First-principles data

With DFT (r2SCAN), we obtain for tetragonal ScHfIn (P4/nmm) a cell volume (6 atoms) of 141.4 Å³.